Computed values

At the PBE level, ZrSiGe2 (Cm, monoclinic) shows a cell volume V (Z = 6) of 487.0 Å³ and a volume per atom of 20.29 Å³.
At the r²SCAN+rVV10 level, CdPd2Te6 (C2/m, monoclinic) shows a cell volume V of 466.9 Å³ and a number of formula units Z of 2.
According to PBEsol, Ta3HfO8 (I4/mmm, tetragonal) has a cell volume V (Z = 2) of 246.2 Å³ and a volume per atom of 10.26 Å³.
At the r2SCAN level, HfTi4MoSi4 (P4/m, tetragonal) shows a cell volume V of 153.6 Å³ and a number of formula units Z of 1.
At the HSE06 level, RbGeH3 (P21/m) shows a cell volume V (10 atoms) of 194.7 Å³.
According to WC, PbMgSSe (Pmm2) has a cell volume V (4 atoms) of 101.1 Å³ and a volume per atom of 25.27 Å³.
According to HSE06, W2Mo2NbCrC6 (Cm) has a cell volume V (24 atoms) of 241.7 Å³.
At the PET-OMat-S (machine-learned potential) level, MgSn2HgSe4 (Cmmm, orthorhombic) shows a cell volume V (16 atoms) of 406.5 Å³.
According to r²SCAN+U, Li5Ni5Co2O12 (C2, monoclinic) has a cell volume V (48 atoms) of 402.2 Å³.
According to PBE, hafnium(IV) oxide (P6222, hexagonal) has a cell volume V of 220.2 Å³, a number of formula units Z of 3 and a volume per atom of 24.47 Å³.
According to r²SCAN+rVV10, lead(II) selenite (R3m, rhombohedral) has a cell volume V (hexagonal axes, Z = 3) of 245.9 Å³.
According to r²SCAN+rVV10, Tl2PbInBr6 (R3, rhombohedral) has a cell volume V (hexagonal axes) of 1075 Å³ and a number of atoms in the cell of 30.
At the r2SCAN level, Na3GaTeO6 (C2) shows a cell volume V (22 atoms) of 255.6 Å³.
At the PET-OMat-S (machine-learned potential) level, NiCd4 (I4/mmm, tetragonal) shows a cell volume V (Z = 2) of 229.0 Å³ and a volume per atom of 22.90 Å³.
According to PBEsol, Ba2SrCl6 (P-62m) has a cell volume V (9 atoms) of 240.0 Å³ and a volume per atom of 26.67 Å³.
According to r²SCAN+rVV10, CePu2Br6 (C2/m, monoclinic) has a cell volume V of 581.2 Å³, a number of formula units Z of 2 and a volume per atom of 32.29 Å³.